With HSE06+D3, we obtain for tetragonal PbO a volume of the unit cell (4 atoms) of 76.44 Å³.